DFT results

1. PbBi2O5 [Pnma]: the Bethe-Salpeter equation (on r2SCAN's bands) lowest singlet exciton binding energy from the Bethe–Salpeter equation 0.278 eV, exciton singlet–triplet splitting 45.9 meV, E(first non-dark singlet) − E(S1) 213 meV
2. sphene (TiCaSiO5) [C2/c]: the Bethe-Salpeter equation (on r2SCAN's bands) lowest singlet exciton binding energy from the Bethe–Salpeter equation 1.162 eV, energy separation from S1 to the first bright excitonic state 0.000 meV, E(first non-dark singlet) − E(S1) 0.000 meV, first bright exciton's total oscillator strength 1.92 per nm³, oscillator strength of the first bright exciton along its strongest polarization direction 5.7 per nm³, exciton singlet–triplet splitting 178.4 meV
3. NdOCl [P4/nmm]: the Bethe-Salpeter equation (on r2SCAN's bands) lowest singlet exciton binding energy from the Bethe–Salpeter equation 0.373 eV, energy separation from S1 to the first bright excitonic state 0.000 meV, E(first non-dark singlet) − E(S1) 0.000 meV, first bright exciton's total oscillator strength 0.75 per nm³, oscillator strength of the first bright exciton along its strongest polarization direction 1.1 per nm³
4. Rb2KAg3P2 [R-3m]: the Bethe-Salpeter equation (on r2SCAN's bands) lowest singlet exciton binding energy from the Bethe–Salpeter equation 0.156 eV, oscillator strength of the first bright exciton along its strongest polarization direction 1.4 per nm³, first bright exciton's total oscillator strength 0.93 per nm³, E(first non-dark singlet) − E(S1) 0.000 meV, energy separation from S1 to the first bright excitonic state 0.000 meV